{"compound": "GaAs3O9", "space_group": "#9", "method": "r²SCAN", "remark": "signs depend on the cell's orientation", "piezoelectric constant e11 [C/m2]": 0.03, "piezoelectric constant e12 [C/m2]": 0.10, "piezoelectric constant e13 [C/m2]": 0.04, "piezoelectric constant e15 [C/m2]": 0.00, "piezoelectric constant e24 [C/m2]": -0.15, "piezoelectric constant e26 [C/m2]": 0.06}
{"compound": "NpPa3N7", "space_group": "#63", "method": "r²SCAN", "m_e* [m0]": 3.30}
{"compound": "CdGaSbSe", "space_group": "R3m", "system": "Ga on Cd's site", "method": "r2SCAN+rVV10 with HSE06 band edges", "(0/+) donor level above the valence band [eV]": 0.96, "(0/+) donor level below the conduction band [eV]": 0.01}
{"compound": "Nb2V", "space_group": "#139", "method": "GGA-PBEsol", "compression modulus [GPa]": 184}
{"compound": "InBa3B9O18", "space_group": "#176", "system": "hole carriers", "method": "HSE06 + spin-orbit coupling", "S (900 K, doping 1e+18 cm⁻³) [μV/K]": 791, "S (900 K, doping 1e+19 cm⁻³) [μV/K]": 593, "S (900 K, doping 1e+20 cm⁻³) [μV/K]": 395, "S (900 K, doping 1e+21 cm⁻³) [μV/K]": 197}
{"compound": "Ti4C2SeS", "space_group": "#187", "method": "r²SCAN", "shear elastic modulus [GPa]": 133, "Young's modulus E [GPa]": 320, "Poisson coefficient": 0.20, "mass density [g cm⁻³]": 5.24, "bulk modulus B [GPa]": 180, "universal anisotropy index (5G_V/G_R + K_V/K_R − 6)": 0.06}
{"compound": "GaAl4As5", "space_group": "I-4", "method": "revTPSS", "calculated E_g (direct) [eV]": 1.964}
{"compound": "Sn3Ag2Sr3", "space_group": "#63", "method": "r²SCAN", "reflectance at 450 nm [%]": 47, "reflectance at 550 nm [%]": 48, "reflectance at 633 nm [%]": 48, "reflectance at 650 nm [%]": 49}
{"compound": "Ca4N2ClI", "space_group": "#187", "system": "-3% uniaxial strain along [11-20]", "method": "PET-OMat-S (machine-learned potential)", "lowest q = 0 optical phonon frequency ν_opt (minus sign if imaginary) [cm-1]": 57.62}
{"compound": "AgCuHg2F8", "space_group": "P-1", "method": "r²SCAN", "effective density of states for holes at T = 300 K [cm^-3]": 4.6e+20, "energy offset ΔE to the next same-spin valence band [eV]": 0.05, "absolute VBM↑–VBM↓ separation [eV]": 0.14}
{"compound": "Fe2Cu2Sr3O5Se2", "space_group": "#139", "system": "(001) slab, terminated by a half-occupied layer of Cu over Se, from the bulk band edges", "method": "HSE06", "conduction band minimum below the vacuum level [eV]": 3.4}
{"compound": "Y6Sb5Te", "space_group": "#12", "method": "r2SCAN+rVV10", "elastic tensor component C44 [GPa]": 57.9, "elastic tensor component C55 [GPa]": 57.8, "elastic tensor component C66 [GPa]": 43.3, "elastic tensor component C15 [GPa]": -20.5, "elastic tensor component C25 [GPa]": 20.3, "elastic tensor component C35 [GPa]": -0.1}
{"compound": "NiGe(212)/Ge(001) interface with interstitial Cl", "system": "1.55×10¹⁴ per cm²", "method": "HSE06", "remark": "another sort of site lies lower; the contact is strongly strained; an idealized interface; the same calculation in r2SCAN failed its lab check", "energy difference, interstitial in the Ge interior minus principal interface site [eV]": 2.01, "energy of an interstitial at the interface relative to the main interface site [eV]": 0.00, "interstitial energy in the NiGe interior with respect to the main interface site [eV]": 3.10}
{"compound": "MnBaGeS4", "space_group": "#43", "method": "r2SCAN+rVV10 shifted to the HSE06 gap", "refractive index along the a axis at 589 nm": 2.28, "refractive index n along [010] at λ = 589 nm": 2.20, "refractive index n in the crystallographic c direction at λ = 589 nm": 2.33}
{"compound": "ordered InAs0.5P0.5", "space_group": "#122", "method": "r²SCAN", "1D RMS atomic displacement (P, 0 K) [pm]": 4.9, "1D RMS atomic displacement (P, 300 K) [pm]": 9.6, "1D RMS atomic displacement (As, 0 K) [pm]": 4.2, "1D RMS atomic displacement (As, 300 K) [pm]": 9.7, "1D RMS atomic displacement (In, 0 K) [pm]": 4.1, "1D RMS atomic displacement (In, 300 K) [pm]": 10.4}
{"compound": "ordered SnS1.5Te0.5", "space_group": "#156", "method": "r2SCAN+rVV10", "density of states within about 0.2 eV of the Fermi energy [states/eV per atom]": 0.212}
{"compound": "InMg2SrGe", "space_group": "#107", "system": "(101) slab, terminated by a half-occupied layer of Sr over Mg", "method": "r²SCAN", "work function [eV]": 2.8}
{"compound": "Ag2Ca2Ge", "space_group": "#12", "method": "r²SCAN", "absorptive part of the interband relative permittivity at 3 eV": 6.7, "absorptive part of the interband relative permittivity at 5 eV": 4.5}
{"compound": "PuTlNaF6", "space_group": "#163", "method": "r2SCAN+U", "VBM offset between the two spin channels [eV]": 0.62, "spin splitting between the conduction band edges [eV]": 0.99}
{"compound": "GaAlCuY", "space_group": "#36", "method": "WC", "density of states within about 0.2 eV of the Fermi energy [states/eV per atom]": 0.418}
{"compound": "LaNiRhGaSn", "space_group": "P4/nmm", "method": "r²SCAN", "average Bader charge of La [e]": 1.55, "average Bader charge of Ni [e]": -0.72, "average Bader charge of Rh [e]": -0.78, "average Bader charge of Ga [e]": -0.13, "average Bader charge of Sn [e]": 0.08}
{"compound": "Pu4CaO12", "space_group": "#12", "method": "r2SCAN shifted to the HSE06 gap", "principal refractive index at 589 nm (axis inclined 5° to c)": 2.33, "refractive index n along [010] at λ = 589 nm": 2.86, "principal refractive index at 589 nm (axis close to the bc-plane normal)": 3.08}
{"compound": "FeNi2", "space_group": "I41/amd", "method": "MACE-MPA-0 (machine-learned potential)", "single-crystal elastic constant C44 [GPa]": 124.1, "Hill-averaged Poisson ratio": 0.293, "aggregate compressional wave velocity V_P [km s⁻¹]": 6.119, "S-wave velocity of the polycrystalline material [km s⁻¹]": 3.310, "Debye temperature from elastic constants [K]": 490.3}
{"compound": "PrTlP2Se6", "space_group": "#14", "method": "r2SCAN+rVV10", "band center ε_4p − E_VBM of occupied Se states [eV]": -2.33}
{"compound": "Tb3Co2Ge3", "space_group": "Cmcm", "system": "(010) surface", "method": "RPBE", "RPBE-calculated oxygen adsorption energy ΔE_O* [eV]": -1.39, "RPBE-calculated nitrogen adsorption energy ΔE_N* [eV]": -0.41, "ΔE_N* − ΔE_O* (RPBE) [eV]": 0.99}
{"compound": "Pt4SrAs6", "space_group": "#15", "method": "r2SCAN shifted to the HSE06 gap", "principal refractive index at 589 nm (axis close to the bc-plane normal)": 4.67, "principal refractive index at 589 nm (axis inclined 7° to c)": 5.01, "refractive index n along [010] at λ = 589 nm": 5.04}
{"compound": "C6H15BrN2O4", "space_group": "#4", "method": "r2SCAN+rVV10", "elastic tensor component C46 [GPa]": 0.1}
{"compound": "MnRbP2Se7", "space_group": "#1", "method": "r2SCAN+rVV10", "V/N [Å^3/atom]": 27}
{"compound": "CrCa2O4", "space_group": "#139", "system": "spins ferromagnetic", "method": "RPA@r2SCAN", "remark": "doubtful: it includes the strain energy of another functional's geometry", "enthalpy of formation [eV atom⁻¹]": -2.8}
{"compound": "AcAu3Sc4O12", "space_group": "Im-3", "method": "r²SCAN", "scandium electric field gradient (V_zz) [×10²¹ V/m²]": -0.82, "η_Q(Sc)": 0.00, "Sc NQCC (absolute value) [MHz]": 4.38, "highest Sc NQR frequency [MHz]": 0.939, "actinium electric field gradient (V_zz) [×10²¹ V/m²]": 0.00, "oxygen electric field gradient (V_zz) [×10²¹ V/m²]": 11.9}
{"compound": "Ir2NbTaSr", "space_group": "#119", "method": "r²SCAN", "compression modulus [GPa]": 142}
{"compound": "MnZnS2", "space_group": "#160", "method": "HSE06", "calculated E_g^dir [eV]": 3.16}